Computed values

NaTlInNbTe$_{4}$ (I222)
functional: PBEsol
remark: doubtful
mean electron mass: 0.55 electron masses

PbZn$_{3}$SSe$_{3}$ (P3m1)
functional: r2SCAN
mean electron mass: 0.81 electron masses

C$_{15}$H$_{15}$FN$_{4}$O$_{2}$S$_{2}$ (P-1)
functional: r2SCAN+rVV10
mean electron mass: 7.50 electron masses

Zn$_{2}$Ge$_{2}$SbP$_{3}$ (C2)
functional: PBEsol
remark: doubtful
mean electron mass: 0.09 electron masses

Rb3H6TeO6Cl3 (R-3c)
functional: r2SCAN
mean electron mass: 0.96 electron masses

C$_{30}$H$_{22}$N$_{8}$O$_{2}$ (P-1)
functional: r2SCAN+rVV10
mean electron mass: 8.90 electron masses

Rb5GdCr4O16 (P2/m)
functional: r2SCAN
mean electron mass: 6.60 electron masses

BaEuCu$_{2}$Te$_{2}$F$_{2}$ (P4mm)
functional: r2SCAN
mean electron mass: 0.37 electron masses